Simulation summary

| Crystal | Symmetry | Functional | Remark | Result |
|---|---|---|---|---|
| CoAu2InBi | #156 | DFT-r2SCAN | another spin order may be lower | total magnetic moment 2.05 μB per formula unit |
| orthorhombic GdFeO3 | - | vdW-DF2 | in its own antiferromagnetic order | magnetic moment 0.00 μB/formula unit |
| Ag2HfSiO5 | P21/c | r2SCAN+rVV10 | - | net magnetic moment 0.00 μB/formula unit |
| HfNiAs2 | #55 | r2SCAN+rVV10 | - | total magnetic moment 0.00 μB/formula unit |
| wadeite-type K2HfSi3O9 | - | DFT-r2SCAN | - | net moment per formula unit 0.00 μB |
| Hf9Al8B12 | #164 | DFT-r2SCAN | - | magnetic moment 0.00 μB per formula unit |
| BaMnSb2 | #139 | r2SCAN+rVV10 | not the ground state | magnetic moment 4.73 μB per formula unit |
| Li5ReO6 | #12 | DFT-r2SCAN | - | total spin moment per formula unit 0.00 μB |
| BiAl2Se4 | P4/nnc | r2SCAN+rVV10 | - | net moment 0.00 μB/formula unit |
| Yb3Re2O10 | #12 | DFT-r2SCAN | - | net magnetic moment 2.00 μB/formula unit |
| Pr11Ni4In9 | #65 | r2SCAN+rVV10 | 4f moments left out | total magnetic moment 0.00 μB per formula unit |
| Nb4AuC3 | #194 | DFT (LDA) | - | net magnetic moment 0.00 μB/formula unit |
| Rb2HgBeF6 | #225 | DFT-r2SCAN | - | total spin moment per formula unit 0.00 μB |
| Li4MoO5 | #79 | DFT-r2SCAN | - | total magnetic moment per formula unit 0.00 μB |
| K3Al12O4N10 | #111 | r2SCAN+rVV10 | - | total spin moment per formula unit 0.00 μB |
| Pd5CdSb | #123 | DFT-r2SCAN | - | net moment per formula unit 0.00 μB |
| LiGe2P3 | #36 | DFT-HSE06 | - | net magnetic moment 0.00 μB per formula unit |
| CoAg | #43 | DFT-PBEsol | another spin order may be lower | magnetic moment per formula unit 1.72 μB |
| TlInP2 | #113 | r2SCAN+rVV10 | - | net moment per formula unit 0.00 μB |
| PuSn3 | #221 | DFT (LDA) | not the ground state | magnetic moment 5.35 μB/formula unit |
| RbY4TaO9 | #11 | r2SCAN+rVV10 | - | total magnetic moment per formula unit 0.00 Bohr magnetons |
| VO(SO4)·3H2O | #14 | r2SCAN+U+rVV10 | - | magnetic moment per formula unit 1.00 μB |
| UOIBr2 | C2/m | r2SCAN+rVV10 | - | M_tot 0.00 μB per formula unit |
| PdPtBi2 | #164 | DFT-r2SCAN | - | net moment 0.00 μB/formula unit |